Simulation summary

LDA run on TiNiAl (Amm2) finished: conventional cell volume (Z = 8) = 317.6 Å³
PBEsol run on OsAl2B2 (P4/mbm) finished: conventional cell volume = 103.7 Å³, number of atoms in the cell = 10, volume per atom = 10.37 Å³